DFT results

Pd-Co-Ni compound Pd4CoNi4 (I4/mmm) by HSE06 → net spin moment 0.77 μB/atom
CuC4NH3I (P-1) by r2SCAN+rVV10 → magnitude of the N quadrupole coupling constant 3.10 MHz, highest NQR transition frequency for N 2.35 MHz, main component Vzz of the EFG tensor at I 26.5 ×10²¹ V/m², asymmetry parameter of the electric field gradient at I 0.63, magnitude of the I quadrupole coupling constant 441 MHz, highest NQR transition frequency for I 124 MHz